r²SCAN run on Sr2Ga3Al4Sn (P-4m2) finished: σ_abs/V for a small spherical nanoparticle in water at λ = 400–700 nm = 10 μm²/μm³, σ_abs/V for a small spherical nanoparticle in water at λ = 700–1350 nm = 4.3 μm²/μm³
r²SCAN run on BaCaAu2Al2 (P-3m1) finished: σ_abs/V for a small spherical nanoparticle in water at λ = 400–700 nm = 39 μm²/μm³, σ_abs/V for a small spherical nanoparticle in water at λ = 700–1350 nm = 4.6 μm²/μm³
r²SCAN run on Sc3RuPt2 (P-3m1) finished: σ_abs/V for a small spherical nanoparticle in water at λ = 400–700 nm = 21 μm²/μm³, σ_abs/V for a small spherical nanoparticle in water at λ = 700–1350 nm = 6.6 μm²/μm³
r²SCAN run on RhPd2Zn5 (I4/mmm) finished: σ_abs/V for a small spherical nanoparticle in water at λ = 400–700 nm = 22 μm²/μm³, σ_abs/V for a small spherical nanoparticle in water at λ = 700–1350 nm = 5.0 μm²/μm³
r²SCAN run on YbNiC2 (Amm2) finished: σ_abs/V for a small spherical nanoparticle in water at λ = 400–700 nm = 15 μm²/μm³, σ_abs/V for a small spherical nanoparticle in water at λ = 700–1350 nm = 7.2 μm²/μm³
r²SCAN run on Pd5BiTe (P4/mmm) finished: σ_abs/V for a small spherical nanoparticle in water at λ = 400–700 nm = 21 μm²/μm³, σ_abs/V for a small spherical nanoparticle in water at λ = 700–1350 nm = 6.1 μm²/μm³
r²SCAN run on La2Rh2Ga (Immm) finished: σ_abs/V for a small spherical nanoparticle in water at λ = 400–700 nm = 14 μm²/μm³, σ_abs/V for a small spherical nanoparticle in water at λ = 700–1350 nm = 5.7 μm²/μm³
r²SCAN run on Ca4Pt (I41/amd) finished: σ_abs/V for a small spherical nanoparticle in water at λ = 400–700 nm = 62 μm²/μm³, σ_abs/V for a small spherical nanoparticle in water at λ = 700–1350 nm = 5.6 μm²/μm³
r²SCAN run on LaCu2InSi (P4/nmm) finished: σ_abs/V for a small spherical nanoparticle in water at λ = 400–700 nm = 16 μm²/μm³, σ_abs/V for a small spherical nanoparticle in water at λ = 700–1350 nm = 8.1 μm²/μm³
r²SCAN run on Cu2TiIn (P63/mmc) finished: σ_abs/V for a small spherical nanoparticle in water at λ = 400–700 nm = 13 μm²/μm³, σ_abs/V for a small spherical nanoparticle in water at λ = 700–1350 nm = 4.7 μm²/μm³
r²SCAN run on Cu2Ge (P-62m) finished: σ_abs/V for a small spherical nanoparticle in water at λ = 400–700 nm = 13 μm²/μm³, σ_abs/V for a small spherical nanoparticle in water at λ = 700–1350 nm = 4.7 μm²/μm³
r²SCAN run on NiRhCu6 (P4/mmm) finished: σ_abs/V for a small spherical nanoparticle in water at λ = 400–700 nm = 17 μm²/μm³, σ_abs/V for a small spherical nanoparticle in water at λ = 700–1350 nm = 4.8 μm²/μm³
r²SCAN run on Zr3NiAl2N (Fd-3m) finished: σ_abs/V for a small spherical nanoparticle in water at λ = 400–700 nm = 16 μm²/μm³, σ_abs/V for a small spherical nanoparticle in water at λ = 700–1350 nm = 5.2 μm²/μm³
r²SCAN run on La2Pt4AgAs3 (P-4m2) finished: σ_abs/V for a small spherical nanoparticle in water at λ = 400–700 nm = 14 μm²/μm³, σ_abs/V for a small spherical nanoparticle in water at λ = 700–1350 nm = 7.3 μm²/μm³
r²SCAN run on Na2ZrOsO6 (Fm-3m) finished: σ_abs/V for a small spherical nanoparticle in water at λ = 400–700 nm = 7.3 μm²/μm³, σ_abs/V for a small spherical nanoparticle in water at λ = 700–1350 nm = 21 μm²/μm³
r²SCAN run on V5W4Ru (P4/mmm) finished: σ_abs/V for a small spherical nanoparticle in water at λ = 400–700 nm = 10 μm²/μm³, σ_abs/V for a small spherical nanoparticle in water at λ = 700–1350 nm = 3.8 μm²/μm³